First-principles data

With r²SCAN, we obtain for Eu5Ru2O12 (space group C2/m, no. 12) a nearest neighbours (Ru–O) of 1.93 Å and a nearest neighbours (Eu–O) of 2.34 Å. Calculations on the scandium trialuminide (110) [Pm-3m]/zinc silicon arsenide (101) [I-42d] interface with r2SCAN+rVV10 (remark: this method failed a lab check: work of separation) yield a work of separation of 1.54 J/m². Calculations on Ag4Zn8Ge (space group Pmm2, no. 25) with r²SCAN yield a colour CIELAB (L*) of 90, a colour CIELAB (a*) of -2, a colour CIELAB (b*) of 4 and a colour CIELAB (C*) of 5. Calculations on Al3Cu2Ni (space group Imma, no. 74) with GGA-PBEsol yield a longitudinal speed of sound in a polycrystal of 6.537 km/s, a transverse speed of sound in a polycrystal of 3.714 km/s and an elastic Debye temperature of 505.5 K. With r²SCAN, we obtain for Mo3CoPtN (space group P213, no. 198) a plasma frequency of 1.70 eV, a rms Fermi velocity of 1.36 ×10⁵ m/s, a resistivity times mean free path of 25.0 ×10⁻¹⁶ Ω m² and a spin polarisation of current of 3 %. With r²SCAN, we obtain for antiperovskite Mg3SbN (remark: without LO-TO splitting) a highest zone-center phonon of 457 cm⁻¹. With r²SCAN, we obtain for Ac2Ti3O9 (space group P-3m1, no. 164) (remark: with spin-orbit coupling) an energy above competing phases of 41 meV/atom. With r²SCAN, we obtain for aluminum orthoarsenate (AlAsO4) (space group Cmmm, no. 65) (calculated at 300 K) a frequency below which heat is carried in 100 nm grains (50%) of 209 cm-1 and a frequency below which heat is carried in 100 nm grains (90%) of 450 cm-1. With r²SCAN, we obtain for LiMnPo2 (space group Pnnm, no. 58) a formation energy of -0.52 eV per atom. With r2SCAN+DMFT at 600 K with J = 0.2 eV and a fixed double counting, paramagnetic, we obtain for VSi2N4 (space group P63/mmc, no. 194) (j: 0.2, double counting: fixed, bands: r2scan, kelvin: 600) a paramagnet's gap by DMFT of 0.0 eV, a mass enhancement by DMFT of 1.43, an electronic heat capacity coefficient γ by DMFT, per formula unit of 12.0 mJ/(mol K²), a paramagnet's largest lasting local moment along one axis by DMFT of 0.36 μB and a largest instantaneous local moment along one axis by DMFT of 1.58 μB. With r2SCAN with spin–orbit coupling, we obtain for CB electrons in Ag3Bi3TiS8 (space group R-3m, no. 166) (remark: The undoped crystal's own electrons and holes change the coefficient by 10 μV/K or more up to 10¹⁹ per cm³ at 600 K and up to 10²⁰ at 900 K, and the second set's often at heavier doping and lower temperature too. Those values, of which some even have their sign reversed, hang on the gap, and on giving electrons and holes the same relaxation time. r2SCAN usually makes a gap too narrow. HSE06 gives these bands a gap of 0.89 eV) a highest power factor over relaxation time (300 K) of 40 ×10¹⁰ W/(m K² s), a highest power factor over relaxation time (600 K) of 51 ×10¹⁰ W/(m K² s) and a highest power factor over relaxation time (900 K) of 50 ×10¹⁰ W/(m K² s). Calculations on Y5ScSe6 (space group C2/m, no. 12) with r²SCAN yield a unscreened plasma energy of free electrons of 5.61 eV, a least unscreened plasma energy over polarisations of 5.44 eV, a lowest plasmon of 2.74 eV, a width of clear window above plasmon of 0.00 eV, a plasmonic quality −ε1/ε2 at 633 nm of 2.1 and a sunlight absorbed by an opaque piece of 31 %. Calculations on RbKCuCl4 (space group P21/m, no. 11) with HSE yield a calculated least direct gap of 2.46 eV. With r2SCAN+rVV10, we obtain for GdSI (space group Pmmn, no. 59) a mean on site force constant (Gd) of 132 N/m, a mean on site force constant (S) of 109 N/m and a mean on site force constant (I) of 52 N/m. Calculations on LaSiI (space group P-3m1, no. 164) with r2SCAN, for the best-conducting or the mean polarisation (remark: above a zero of ε1 at 2.15 eV that is too damped to count) yield an energy of the lowest plasmon for the best-conducting or the mean polarisation of 14.82 eV. With r2SCAN+rVV10, we obtain for La8CuTe7 (space group Fm-3m, no. 225) a calculated band gap of 0.00 eV. Calculations on Sr5PbTe6 (space group C2/m, no. 12) with r2SCAN+rVV10 shifted to the HSE06 gap yield a refractive index at long wavelengths of 2.52, an electronic permittivity of 6.35, a refractive index at 589 nm of 2.75, a birefringence at long wavelengths of 0.002, a birefringence at 589 nm of 0.004 and a Abbe number of 8.6. With r²SCAN, we obtain for AgGeO(AsO4) (space group C2/c, no. 15) (calculated at 600 K) a lattice thermal conductivity of 2.0 W/(m K), an isotopically pure lattice thermal conductivity of 2.0 W/(m K), a lattice thermal conductivity in 100 nm grains of 1.8 W/(m K), a lattice thermal diffusivity of 0.61 mm²/s, an isochoric heat capacity of 3.28 MJ/(m³ K) and a heat capacity weighted anharmonic linewidth percent of frequency of 5.6. Calculations on ordered Mg0.5Zn0.5SnAs2 (space group Pc, no. 7) with TASK yield a calculated smallest direct gap of 1.268 eV. With r2SCAN+rVV10, we obtain for C16H13FO3S (space group P-1, no. 2) a distance to the next valence band of 0.08 eV. With r2SCAN+U shifted to the HSE06 gap, we obtain for Mn2FeTaO6 (space group R3, no. 146) an onset of direct absorption at 1 per μm of 2.84 eV, a calculated onset above band gap of 0.01 eV, an onset of direct absorption at 10 per μm of 2.89 eV, a direct absorption at 589 nm of 0.00 per μm and an efficiency of an ideal solar cell 0.5 μm thick by direct absorption of 6.4 %. With HSE, we obtain for phosphorus on the nitrogen site paired with scandium on the gallium site (P_N–Sc_Ga) in gallium mononitride (GaN) (remark: P_N–Sc_Ga(+6) can rearrange into a lower defect; P_N–Sc_Ga(+6) may not be converged) a transition level above valence band (+6/+1) of 0.08 eV and a transition level below conduction band (+6/+1) of 3.12 eV. Calculations on HfBi (space group Cmcm) with r²SCAN yield a permittivity at 633 nm (ε1) of 7.5 and a permittivity at 633 nm (ε2) of 23. Calculations on monoclinic silicon monoarsenide (space group C2/m, no. 12) with r2SCAN+rVV10 yield a shear modulus of 23.1 GPa, a Young's modulus of 56.3 GPa, a Poisson ratio of 0.22, a density of 3.74 g/cm³, a hydrostatic bulk modulus of 22.3 GPa and a universal anisotropy index of 5.2. When SiAs (C2/m) is measured, the density is 3.76 g/cm³. With r²SCAN, we obtain for Y6NpO12 (space group R-3, no. 148) a nearest neighbours (Np–O) of 2.07 Å and a nearest neighbours (Y–O) of 2.21 Å. Calculations on Mg6Pd3Sn (space group P-3m1, no. 164) with r²SCAN yield a magnetic moment of 0.00 μB per atom. With r²SCAN, we obtain for Mo5Ge3 (space group I4/mcm, no. 140) ([001] axis strained uniaxially by +0.75%) a mean transverse strain of -0.182 %. Calculations on PbMo(BO3)2 (space group R-3) with r2SCAN+U yield an electron effective mass of 2.90 electron masses. Calculations on LiCuZrS3 (space group P21/m, no. 11) with r²SCAN yield a field gradient Vzz (Li) of -0.078 ×10²¹ V/m², a field gradient's asymmetry (Li) of 0.13, a quadrupole coupling size (Li) of 0.075 MHz, a highest NQR line (Li) of 0.038 MHz, a field gradient Vzz (Cu) of 1.75 ×10²¹ V/m² and a field gradient's asymmetry (Cu) of 0.99. With DFT-LDA, we obtain for C10H4Cl2N2S (space group P-1, no. 2) (6 GPa) (remark: doubtful) a hole mass (harmonic mean over directions) of 0.935 m_e. With GGA-PBEsol, we obtain for Ru5Pt3 (space group P-6m2, no. 187) a lowest optical phonon at the zone centre (negative if imaginary) of 28.52 cm⁻¹, a resistivity from phonons at 300 K (in the basal plane) of 11.12 μΩ cm, a resistivity from phonons at 300 K (along c) of 29.17 μΩ cm, an electron-phonon coupling constant λ of 0.521 and an electrons' mean free path at 300 K of 4.778 nm. Calculations on the (201) SrPt3P surface (space group P4/nmm, no. 129) (P termination above Pt) with r²SCAN yield a tensile surface stress averaged over directions of 1.7 N/m.